[HSE06] ScAlN2 (P4/mmm), at 6 GPa: volume = 9.7 Å³ per atom